{"compound": "TiNbSnB", "space_group": "P-6m2", "method": "r2SCAN", "states at the Fermi level [per eV per atom]": 0.35}
{"compound": "Al12Mg16La", "space_group": "I-43m, No. 217", "method": "r2SCAN", "states at the Fermi level [per eV per atom]": 0.38}
{"compound": "Zn3AuHf4", "space_group": "Pmm2, No. 25", "method": "r2SCAN", "states at the Fermi level [per eV per atom]": 0.71}
{"compound": "ZnCuTi2", "space_group": "P4/mmm, No. 123", "method": "r2SCAN", "states at the Fermi level [per eV per atom]": 0.68}
{"compound": "ZnSr2SbS5", "space_group": "Cmc21, No. 36", "method": "r2SCAN", "states at the Fermi level [per eV per atom]": 0.36}
{"compound": "RuMg2La2", "space_group": "C2/c, No. 15", "method": "r2SCAN", "states at the Fermi level [per eV per atom]": 0.89}
{"compound": "MnVTi", "space_group": "Amm2, No. 38", "method": "r2SCAN", "states at the Fermi level [per eV per atom]": 0.71}
{"compound": "GaAu14Pd", "space_group": "Amm2, No. 38", "method": "r2SCAN", "states at the Fermi level [per eV per atom]": 0.31}
{"compound": "Cu2Sr", "space_group": "P6/mmm, No. 191", "method": "r2SCAN", "states at the Fermi level [per eV per atom]": 0.37}
{"compound": "VUN2", "space_group": "Pnma, No. 62", "method": "r2SCAN", "states at the Fermi level [per eV per atom]": 0.36}
{"compound": "ordered Ba0.5Sr0.5Mg", "space_group": "Fm-3m, No. 225", "method": "r2SCAN", "states at the Fermi level [per eV per atom]": 0.88}
{"compound": "CuRhCa4", "space_group": "C2/c, No. 15", "method": "r2SCAN", "states at the Fermi level [per eV per atom]": 0.53}
{"compound": "LaNiPd", "space_group": "Immm", "method": "r2SCAN", "states at the Fermi level [per eV per atom]": 0.68}
{"compound": "RhGeO4", "space_group": "I41md, No. 109", "method": "r2SCAN", "states at the Fermi level [per eV per atom]": 0.13}
{"compound": "In4Pd5Zr", "space_group": "P4/mmm, No. 123", "method": "r2SCAN", "states at the Fermi level [per eV per atom]": 0.39}
{"compound": "Co2O3F", "space_group": "Cmcm", "method": "r2SCAN+U", "states at the Fermi level [per eV per atom]": 0.020}
{"compound": "ZnScSi", "space_group": "P63/mmc, No. 194", "method": "r2SCAN", "states at the Fermi level [per eV per atom]": 0.37}
{"compound": "ordered Ba0.5Sr0.5Ag2", "space_group": "Immm, No. 71", "method": "r2SCAN", "states at the Fermi level [per eV per atom]": 0.35}
{"compound": "Au2CuSi", "space_group": "Imm2", "method": "r2SCAN", "states at the Fermi level [per eV per atom]": 0.26}
{"compound": "SrMg10Zn2", "space_group": "Fmmm", "method": "r2SCAN", "states at the Fermi level [per eV per atom]": 0.37}
{"compound": "ordered LaCoSn0.5Si0.5", "space_group": "P4mm, No. 99", "method": "r2SCAN", "states at the Fermi level [per eV per atom]": 0.55}
{"compound": "Zn5CuZr6", "space_group": "Immm, No. 71", "method": "r2SCAN", "states at the Fermi level [per eV per atom]": 0.58}
{"compound": "MgIr2Sn", "space_group": "Fm-3m", "method": "r2SCAN", "states at the Fermi level [per eV per atom]": 0.41}
{"compound": "Al3CuPd4", "space_group": "P4/mmm, No. 123", "method": "r2SCAN", "states at the Fermi level [per eV per atom]": 0.32}